At the r²SCAN level, SrSnO3 (strontium stannate) (space group R-3c) shows an average net Bader charge per Sr atom of 1.63 e, an average net Bader charge per Sn atom of 2.59 e and an average net Bader charge per O atom of -1.41 e.